Simulation summary

Cs3NiO6 (No. 2); r²SCAN+U; calculated density 3.84 g/cm^3
indium aluminum nitride (In2AlN3) (No. 156); HSE06@PBE; calculated energy band gap 1.32 eV